tetragonal Ag2ScSb (P4/mmm) was studied in GGA-PBEsol, where its volume of the conventional unit cell equals 77.66 Å³ and its number of formula units Z equals 1.
Within r²SCAN, monoclinic Mo2V2O7 (C2/m) is found to have a volume of the conventional unit cell of 271.0 Å³, a number of atoms in the cell of 22 and a volume per atom of 12.32 Å³.
orthorhombic Cd3S2Te (Imm2) was studied in SevenNet-l3i5 (machine-learned potential), where its volume of the conventional unit cell (12 atoms) equals 350.6 Å³ and its volume per atom equals 29.21 Å³.
Within GGA-PBEsol, monoclinic Zr2HfO (C2) is found to have a volume of the conventional unit cell (Z = 4) of 274.7 Å³.